First-principles data

ScTiSnN (space group P63mc) / r²SCAN / energy above the convex hull 51 meV/atom / atomisation energy per atom 5.46 eV per atom / total density of states (TDOS) at EF 0.46 per eV per atom / bare Sommerfeld coefficient 4.28 mJ/(mol K²) / D_calc 6.03 g/cc / formation energy with SOC -1.272 eV per atom
Ti7NbN8 (space group Fm-3m) / r²SCAN / energy above the convex hull 27 meV/atom / atomisation energy per atom 6.69 eV per atom / total density of states (TDOS) at EF 0.40 per eV per atom / bare Sommerfeld coefficient 14.9 mJ/(mol K²) / D_calc 5.81 g/cc